{"formula": "IrPdSb", "sg": "P4/nmm", "xc": "r2SCAN meta-GGA", "energy above the ground-state hull [meV per atom]": 100, "cohesion energy [eV per atom]": 4.83, "D(E_F) [per eV per atom]": 0.17, "bare linear specific-heat coefficient γ_b [mJ/(mol K²)]": 1.17, "mass per unit volume [g cm⁻³]": 13.01, "heat of formation with spin-orbit effects included [eV per atom]": -0.215}
{"formula": "CaCo2P2", "sg": "#139", "xc": "r2SCAN meta-GGA", "lattice vibrational entropy at 50 K [J/(mol K)]": 4.5, "lattice vibrational entropy at 100 K [J/(mol K)]": 25.5, "lattice vibrational entropy at 200 K [J/(mol K)]": 76.5, "lattice vibrational entropy at 298 K [J/(mol K)]": 117.5, "lattice vibrational entropy at 600 K [J/(mol K)]": 198.5, "lattice vibrational entropy at 1000 K [J/(mol K)]": 261.0}
{"formula": "MgAl2Te4", "sg": "Amm2", "xc": "r2SCAN+rVV10, harmonic, at constant volume", "harmonic vibrational heat capacity at 298 K calculated with r2SCAN [J/(mol K)]": 162.4}
{"formula": "Ga2Ti2Y", "sg": "#139", "case": "(100)-oriented surface, 8.0 Å thick layer", "xc": "PBEsol+DMFT", "Sommerfeld parameter γ [mJ/(mol K²)]": 36.500}
{"formula": "Ni2SiSr", "sg": "#59", "xc": "PBEsol+DMFT", "Sommerfeld parameter γ [mJ/(mol K²)]": 4.092}
{"formula": "MnP-type SV", "case": "uniaxial strain ε = -1.6% along [100]", "xc": "PBEsol+DMFT", "Sommerfeld parameter γ [mJ/(mol K²)]": 7.098}
{"formula": "BiTe4Y5", "sg": "#71", "xc": "r2SCAN+rVV10, harmonic", "maximum phonon energy ħω_max (r²SCAN) [1/cm]": 174, "vibrational entropy S_vib at 298 K (r2SCAN) [J/(mol K)]": 436, "softest unstable phonon frequency calculated with the r2SCAN functional (negative, or 0 if there is none) [1/cm]": 0, "mean vibration frequency of tellurium atoms with the r²SCAN meta-GGA [1/cm]": 113, "tellurium mean force constant ⟨F⟩ calculated with r2SCAN [N/m]": 111}
{"formula": "Pd3Pt6Ag", "sg": "P-3m1", "xc": "r2SCAN meta-GGA", "energy above the ground-state hull [meV per atom]": 17, "cohesion energy [eV per atom]": 4.95, "D(E_F) [per eV per atom]": 1.46, "bare linear specific-heat coefficient γ_b [mJ/(mol K²)]": 34.4, "mass per unit volume [g cm⁻³]": 17.31, "heat of formation with spin-orbit effects included [eV per atom]": -0.030}
{"formula": "HfNbCuSi2", "sg": "C2/m", "xc": "r2SCAN meta-GGA", "energy above the ground-state hull [meV per atom]": 31, "cohesion energy [eV per atom]": 5.85, "D(E_F) [per eV per atom]": 0.17, "bare linear specific-heat coefficient γ_b [mJ/(mol K²)]": 1.95, "mass per unit volume [g cm⁻³]": 8.61, "heat of formation with spin-orbit effects included [eV per atom]": -0.646}
{"formula": "PtTa5", "sg": "#12", "xc": "r2SCAN meta-GGA", "energy above the ground-state hull [meV per atom]": 41, "cohesion energy [eV per atom]": 7.88, "D(E_F) [per eV per atom]": 0.61, "bare linear specific-heat coefficient γ_b [mJ/(mol K²)]": 8.64, "mass per unit volume [g cm⁻³]": 17.44, "heat of formation with spin-orbit effects included [eV per atom]": -0.305}
{"formula": "Cu2KSe4V", "sg": "#40", "xc": "r2SCAN, harmonic, at constant volume", "harmonic vibrational heat capacity at 298 K calculated with r2SCAN [J/(mol K)]": 187.2}
{"formula": "amorphous In26.4Zn8.7Ga3.7Sn2.5O58.8", "xc": "r2SCAN+rVV10", "remark": "a learned potential made the glass", "vibrational entropy at 300 K [k_B per atom]": 2.68, "energy of zero-point motion [meV per atom]": 60.7}
{"formula": "AsBaMgPSr", "sg": "#36", "xc": "r2SCAN+rVV10", "molar heat capacity at constant volume at 50 K [J/(mol K)]": 42.0, "molar heat capacity at constant volume at 100 K [J/(mol K)]": 82.5, "molar heat capacity at constant volume at 200 K [J/(mol K)]": 110.5, "molar heat capacity at constant volume at 298 K [J/(mol K)]": 118.0, "molar heat capacity at constant volume at 600 K [J/(mol K)]": 123.0, "molar heat capacity at constant volume at 1000 K [J/(mol K)]": 124.0}
{"formula": "Cr5Co", "sg": "Cmmm", "case": "(100) surface, 5.9 Å film", "xc": "PBEsol+DMFT", "Sommerfeld parameter γ [mJ/(mol K²)]": 61.26}
{"formula": "AgAsCa", "sg": "#189", "xc": "r2SCAN meta-GGA", "lattice vibrational entropy at 50 K [J/(mol K)]": 15.3, "lattice vibrational entropy at 100 K [J/(mol K)]": 44.7, "lattice vibrational entropy at 200 K [J/(mol K)]": 87.9, "lattice vibrational entropy at 298 K [J/(mol K)]": 116.1, "lattice vibrational entropy at 600 K [J/(mol K)]": 167.4, "lattice vibrational entropy at 1000 K [J/(mol K)]": 205.5}
{"formula": "Ca5Y", "sg": "#8", "xc": "r2SCAN meta-GGA", "energy above the ground-state hull [meV per atom]": 53, "cohesion energy [eV per atom]": 2.37, "D(E_F) [per eV per atom]": 0.70, "bare linear specific-heat coefficient γ_b [mJ/(mol K²)]": 9.96, "mass per unit volume [g cm⁻³]": 1.95}
{"formula": "Te3Ti2", "sg": "#148", "xc": "r2SCAN+rVV10", "energy above the ground-state hull [meV per atom]": 4, "cohesion energy [eV per atom]": 4.33, "D(E_F) [per eV per atom]": 0.49, "bare linear specific-heat coefficient γ_b [mJ/(mol K²)]": 5.80, "mass per unit volume [g cm⁻³]": 6.32, "heat of formation with spin-orbit effects included [eV per atom]": -0.859}
{"formula": "B2FeMn5Ti2", "sg": "#127", "xc": "r2SCAN meta-GGA", "energy above the ground-state hull [meV per atom]": 94, "cohesion energy [eV per atom]": 4.55, "D(E_F) [per eV per atom]": 0.39, "bare linear specific-heat coefficient γ_b [mJ/(mol K²)]": 9.2, "mass per unit volume [g cm⁻³]": 6.33}
{"formula": "NiO6PbPu", "sg": "#163", "xc": "r2SCAN+U", "energy above the ground-state hull [meV per atom]": 91, "D(E_F) [per eV per atom]": 0.21, "bare linear specific-heat coefficient γ_b [mJ/(mol K²)]": 4.59, "mass per unit volume [g cm⁻³]": 8.45, "heat of formation with spin-orbit effects included [eV per atom]": -1.810}
{"formula": "ordered Mg2Ge0.5Sn0.5", "sg": "#166", "xc": "PET-OMAD-S (machine-learned potential)", "lowest zone-centre optic mode frequency (negative when imaginary) [1/cm]": 63.52, "mean linear expansion coefficient α at 300 K [ppm/K]": 19.63, "in-plane (⊥ c) coefficient of linear thermal expansion at 300 K [ppm/K]": 24.64, "α_c at 300 K [ppm/K]": 9.627, "Grüneisen constant γ at 300 K": 1.605, "C_p(300 K) [J/(mol K)]": 72.36}
{"formula": "Ca2Mg3In5", "sg": "Ibam", "xc": "r2SCAN meta-GGA", "energy above the ground-state hull [meV per atom]": 101, "cohesion energy [eV per atom]": 2.43, "D(E_F) [per eV per atom]": 0.27, "bare linear specific-heat coefficient γ_b [mJ/(mol K²)]": 6.3, "mass per unit volume [g cm⁻³]": 4.54}
{"formula": "CeCm5N6", "sg": "#12", "xc": "r2SCAN meta-GGA", "energy above the ground-state hull [meV per atom]": 0.0, "cohesion energy [eV per atom]": 5.90, "D(E_F) [per eV per atom]": 0.24, "bare linear specific-heat coefficient γ_b [×10⁻⁴ k_B/K per atom]": 0.67, "mass per unit volume [g cm⁻³]": 12.67, "total magnetic moment [μB per formula unit]": 0.00}
{"formula": "Ba2ZnFeO6", "sg": "Fm-3m", "xc": "r2SCAN+U", "energy above the ground-state hull [meV per atom]": 114, "D(E_F) [per eV per atom]": 0.57, "bare linear specific-heat coefficient γ_b [mJ/(mol K²)]": 13.4, "mass per unit volume [g cm⁻³]": 6.46}
{"formula": "BRh3Ta", "sg": "#221", "xc": "PBEsol+DMFT", "Sommerfeld parameter γ [mJ/(mol K²)]": 16.965}
{"formula": "CoPSc", "sg": "#62", "xc": "r2SCAN meta-GGA", "energy above the ground-state hull [meV per atom]": 0.0, "cohesion energy [eV per atom]": 5.20, "D(E_F) [per eV per atom]": 0.30, "bare linear specific-heat coefficient γ_b [mJ/(mol K²)]": 2.16, "mass per unit volume [g cm⁻³]": 5.46}
{"formula": "CuHfPd14", "sg": "#123", "xc": "r2SCAN meta-GGA", "energy above the ground-state hull [meV per atom]": 20, "cohesion energy [eV per atom]": 4.48, "D(E_F) [per eV per atom]": 1.03, "bare linear specific-heat coefficient γ_b [mJ/(mol K²)]": 38.7, "mass per unit volume [g cm⁻³]": 11.99, "heat of formation with spin-orbit effects included [eV per atom]": -0.250}
{"formula": "FrInSn", "sg": "#129", "xc": "r2SCAN meta-GGA", "energy above the ground-state hull [meV per atom]": 0.0, "D(E_F) [per eV per atom]": 0.27, "bare linear specific-heat coefficient γ_b [mJ/(mol K²)]": 1.95, "mass per unit volume [g cm⁻³]": 6.34, "heat of formation with spin-orbit effects included [eV per atom]": -0.291}
{"formula": "amorphous Sn51Zn22W20Ga7 oxide", "xc": "r2SCAN+rVV10", "remark": "a learned potential made the glass", "vibrational entropy at 300 K [k_B per atom]": 2.48, "energy of zero-point motion [meV per atom]": 69.2}
{"formula": "C2CsO6Pr", "sg": "#2", "xc": "r2SCAN meta-GGA", "molar heat capacity at constant volume at 50 K [J/(mol K)]": 49, "molar heat capacity at constant volume at 100 K [J/(mol K)]": 97, "molar heat capacity at constant volume at 200 K [J/(mol K)]": 139, "molar heat capacity at constant volume at 298 K [J/(mol K)]": 163, "molar heat capacity at constant volume at 600 K [J/(mol K)]": 208, "molar heat capacity at constant volume at 1000 K [J/(mol K)]": 231}
{"formula": "amorphous As36Ga28S36", "xc": "r2SCAN+rVV10", "remark": "a learned potential made the glass", "vibrational entropy at 300 K [k_B per atom]": 3.92, "energy of zero-point motion [meV per atom]": 36.2}
{"formula": "AsCrTe", "sg": "#29", "xc": "r2SCAN meta-GGA", "lattice vibrational entropy at 50 K [J/(mol K)]": 9.0, "lattice vibrational entropy at 100 K [J/(mol K)]": 32.4, "lattice vibrational entropy at 200 K [J/(mol K)]": 72.3, "lattice vibrational entropy at 298 K [J/(mol K)]": 99.6, "lattice vibrational entropy at 600 K [J/(mol K)]": 150.0, "lattice vibrational entropy at 1000 K [J/(mol K)]": 188.1}
{"formula": "IrSr6Zn", "sg": "#12", "xc": "r2SCAN+rVV10", "energy above the ground-state hull [meV per atom]": 71, "cohesion energy [eV per atom]": 2.71, "D(E_F) [per eV per atom]": 0.70, "bare linear specific-heat coefficient γ_b [mJ/(mol K²)]": 13.28, "mass per unit volume [g cm⁻³]": 3.69, "heat of formation with spin-orbit effects included [eV per atom]": -0.072}